Computed values

ordered SnZnSe1.5Te0.5 (C2, #5)
functional: DFT (PBEsol)
mean distance from the Sn site to its 4 nearest neighbours: 2.898 Å